Simulation summary

We ran r2SCAN on ZnSrBaP2 in Cmc21 and found that its unit cell volume (Z = 4) is 539.2 Å³ and its volume per atom is 26.96 Å³.
We ran PET-OMat-S (machine-learned potential) on CoRhSb4 in Pc and found that its unit cell volume is 258.1 Å³ and its number of formula units Z is 2.
We ran HSEsol on triclinic Mg$_{8}$Hg$_{3}$SnSe$_{12}$ in P1 and found that its conventional cell volume (24 atoms) is 648.2 Å³.
When trigonal V$_{2}$O in P-3m1 is calculated with r2SCAN, the cell volume (Z = 1) is 31.17 Å³.